Computed values

When tetragonal FeRh2Cu in P4/mmm, tetragonal is calculated with DFT (r2SCAN), the net moment is 0.00 μB per formula unit.